DFT results

| crystal | symmetry | functional | unscreened free-carrier plasma energy ħω_p [eV] | smallest eigenvalue of the unscreened plasma frequency tensor [eV] | lowest bulk plasmon energy [eV] | solar absorptivity of the opaque material [%] | daylight transmission at 10 nm thickness [%] | spectral width of the indefinite-permittivity range [eV] |
|---|---|---|---|---|---|---|---|---|
| Ru3VNb2 | P4/mmm | r²SCAN | 4.82 | 3.45 | 10.49 | 35 | 11 | 0.00 |